Formula; Functional; Specific interface energy γ_i [J m⁻²]
Mo₂B/InAlAs₂(001) interface; r²SCAN; 1.61
Zr₃Co/SiGe(110) interface; r²SCAN; -0.68